First-principles data

When interstitial O in amorphous HfAl2O5 (mean over sites, Fermi level at the valence band's top, against O2 molecules) is calculated with r²SCAN (remark: the same calculation in HSE06 failed its lab check; a learned potential made the glass), the defect formation energy (q = +1) is 0.65 eV, the defect formation energy (q = 0) is 0.88 eV, the defect formation energy (q = -1) is 1.95 eV and the defect formation energy (q = -2) is 2.78 eV.